α-Cu2BaS2 | HSEsol | total spin moment per formula unit: 0.00 μB
monoclinic Ca2CN2Te (space group #10) | r2SCAN+rVV10 | total spin moment per formula unit: 0.00 μB
Ni8CoRh15O32 (space group Cm) | r2SCAN+U (remark: the magnetic order is undecided) | total spin moment per formula unit: 0.16 μB
Ni2SiP (space group Pmn21) | r²SCAN | total spin moment per formula unit: 0.00 μB
rhombohedral ZnCu2Sr (space group #166) | PBEsol | total spin moment per formula unit: 0.00 μB
cubic CoLiRb2F6 (space group #225) | r²SCAN | total spin moment per formula unit: 0.00 μB
cubic Os2KO6 (space group #227) | BEEF-vdW | total spin moment per formula unit: 0.00 μB
Ba3NiSb2O9 (space group P63/mmc) | r2SCAN+U | total spin moment per formula unit: 0.00 μB
orthorhombic AgLaO2 (space group #58) | r2SCANh | total spin moment per formula unit: 0.00 μB
Sc4MoN4 (space group I4/m) | r²SCAN | total spin moment per formula unit: 0.00 μB
triclinic Sc4MgPbRb6S12 (space group #2) | HSE06 | total spin moment per formula unit: 0.00 μB
tetragonal NiMg4 (space group #87) | r2SCAN+rVV10 | total spin moment per formula unit: 0.00 μB
orthorhombic Ni2Sr4O7 (space group #64) | r2SCAN+U (remark: the magnetic order is undecided) | total spin moment per formula unit: 2.00 μB
Ca6SnGe2 (space group Immm) | r²SCAN | total spin moment per formula unit: 1.84 μB
orthorhombic Be2PN3 (space group #44) | PBE | total spin moment per formula unit: 0.00 μB
orthorhombic Al3HfSi (space group #59) | r²SCAN | total spin moment per formula unit: 0.00 μB